Computed values

Within WC, hexagonal InFeO3 (remark: not the ground state) is found to have a net moment per formula unit of 4.34 μB.